First-principles data

Q: What does r2SCAN+rVV10 give for BaCd2AsP [P3m1, #156]?
A: The average volume per atom is 26.3 Å^3/atom.

Task: estimate the r2SCAN+U result for NiMn4O8 [C2/m] (at 600 K).
Answer: κ_lat 6.8 W/(m·K), isotope-pure lattice thermal conductivity (LTC) 6.8 W/(m·K), lattice contribution to the thermal conductivity with 100 nm grains 5.3 W/(m·K), lattice thermal diffusivity (D_lat) 2.0 mm²/s, volumetric heat capacity at constant volume 3.38 MJ/(m³ K) and heat-capacity-weighted anharmonic phonon linewidth as a percentage of frequency 2.5

Q: What does PET-OMat-S (machine-learned potential) give for In2PdNi intermetallic [P4/mmm, #123] (+2.25% [001]/[100] shear strain)?
A: The E_strained − E_unstrained is 1.357 meV atom⁻¹ and the τ is 1.155 GPa.

Q: What does a learned potential give for amorphous arsenic-antimony-selenium (29 at.% As, 24 at.% Sb and 47 at.% Se)?
A: The density is 4.843 g/cm³, the total atomic number density is 33.118 atoms/nm³ and the ⟨CN⟩ is 2.634.

Q: What does r2SCAN+U give for rubidium bismuth plutonium oxide (Rb4BiPu3O12) [P-1, #2]?
A: The hull distance is 22 meV atom⁻¹ and the density is 7.34 g/cm³.

Task: estimate the GGA-PBEsol result for InAlO3 [R-3].
Answer: directional harmonic mean hole mass ⟨1/m_h*⟩⁻¹ 2.026 m0, G_H 91.16 GPa, modulus of elasticity (Hill average) 237.2 GPa, single-crystal elastic constant C11 352.4 GPa and single-crystal elastic constant C12 152.4 GPa

Task: estimate the PBEsol+DMFT result for CoAuCuBi3 intermetallic [P-3m1, #164] (-2.4% (11-20) biaxial strain).
Answer: largest long-lived d-shell local moment in the paramagnetic state 0.335 Bohr magnetons, largest instantaneous d-shell moment m_inst 1.412 Bohr magnetons and ratio of the quasiparticle effective mass to the band mass 1.353

Task: estimate the r2SCAN+U result for Na2BiMoF8 [P2/m].
Answer: occupation n_6s per Bi atom 1.9, Bi 6s-band center vs. VBM (occupied states) -9.04 eV, occupation n_6p per Bi atom 0.9, Bi 6p-band center vs. VBM (occupied states) -5.75 eV, occupation n_4d per Mo atom 3.8 and Mo 4d-band center vs. VBM (occupied states) -2.39 eV

Q: What does r²SCAN give for Pd8AsTe2 [C2/m, #12]?
A: The nearest-neighbour Pd–As distance is 2.53 angstrom and the nearest-neighbour Pd–Te distance is 2.64 angstrom.

Q: What does r²SCAN give for Zr5Ge3Si [P6_3/mcm, #193]?
A: The EFG tensor eigenvalue V_zz for Ge is -6.14 ×10²¹ V/m², the Ge-site field-gradient asymmetry parameter is 0.77, the unsigned quadrupole coupling constant (QCC) of Ge is 29.1 MHz, the max. NQR freq. (Ge) is 4.60 MHz, the EFG tensor eigenvalue V_zz for Si is 4.37 ×10²¹ V/m² and the Si-site field-gradient asymmetry parameter is 0.00.

Task: estimate the HSE result for Cs2NaMnH6 [P-3m1] (-1.5% biaxial strain in the (0001) plane).
Answer: magnetic moment 0.20 μB per atom

Task: estimate the r²SCAN result for Zr5Pb3P [P63/mcm].
Answer: Zr-4d N(E_F) per eV per Zr atom 0.73, Pb-6s N(E_F) per eV per Pb atom 0.006, Pb-6p N(E_F) per eV per Pb atom 0.10 and P-3p N(E_F) per eV per P atom 0.15

Q: What does r2SCAN shifted to the HSE06 gap give for thallium lead tantalum oxide (TlPb2TaO6) [C2/m, #12]?
A: The calculated absorption onset relative to the band gap is 0.37 eV, the threshold energy for direct absorption of 10 per micrometer is 4.06 eV, the α_direct at λ = 589 nm is 0.00 per μm and the ideal solar cell efficiency η (thickness L = 0.5 μm, direct absorption) is 5.0 %.

Q: What does r²SCAN give for aluminum boride (Al2B) [P-3m1, #164]?
A: The density is 2.85 g/cm³, the energy relative to competing phases is 50 meV atom⁻¹, the cohesive energy E_c is 4.44 eV atom⁻¹ and the DOS at the Fermi level is 0.24 per eV per atom.

Q: What does HSE give for K3NdSm2S6 [C2/m] (remark: 4f levels left out)?
A: The calculated lowest direct bandgap is 3.48 eV.

Task: estimate the r²SCAN result for Ti2Ni3Ir3 [Pmmm].
Answer: mean Ti Bader volume 8.5 Å³, mean Ni Bader volume 11.4 Å³ and mean Ir Bader volume 17.5 Å³

Task: estimate the r2SCAN with HSE06 band edges result for a Ca5Ge3/Si(111) Schottky junction.
Answer: φ_Bn 0.709 eV and φ_Bp 0.410 eV

Q: What does PET-OMat-S (machine-learned potential) give for titanium vanadium chromium nitride (TiVCr2N4) [Pmm2, #25] (at a pressure of 4.5 GPa)?
A: The average volume per atom is 8.7 Å^3/atom.

Q: What does r²SCAN give for delafossite AgInO2?
A: The 11 component of the elastic stiffness tensor in Voigt notation is 182 GPa, the 12 component of the elastic stiffness tensor in Voigt notation is 75.5 GPa, the 13 component of the elastic stiffness tensor in Voigt notation is 87.1 GPa, the 33 component of the elastic stiffness tensor in Voigt notation is 324 GPa, the 44 component of the elastic stiffness tensor in Voigt notation is 9.8 GPa and the 14 component of the elastic stiffness tensor in Voigt notation is 0.4 GPa.

Task: estimate the r²SCAN result for MnFe6Ga6 intermetallic [Immm, #71].
Answer: resistivity–mean free path product along the worst axis 25.2 ×10⁻¹⁶ Ω m² and current spin polarisation P 78 %

Q: What does r²SCAN give for rubidium potassium mercury fluoride (Rb2KHgF6) [P-1, #2]?
A: The magnetic polarization J is 0.061 T.

Task: estimate the PBEsol+U result for barium iridium oxide (Ba5Ir2O10) [C222_1, #20] (remark: signs depend on the cell's orientation).
Answer: piezoelectric modulus d14 2.0 pC/N, piezoelectric modulus d25 1.2 pC/N and piezoelectric modulus d36 3.5 pC/N

Q: What does GGA-PBEsol give for rubidium magnesium bismuth chloride (RbMgBiCl6) [P312, #149] (at a pressure of 3 GPa)?
A: The lowest photon energy hν with α ≥ 10 μm⁻¹ is 4.063 eV, the 589 nm reflectivity is 12.37 %, the refractive index at 589 nm is 2.085, the k (589 nm) is 0.000, the refractive index at 193 nm is 1.406 and the k (193 nm) is 0.733.

Q: What does WC give for CaYC4 [Cmmm]?
A: The density of states within about 0.2 eV of the Fermi energy is 0.151 states/eV per atom.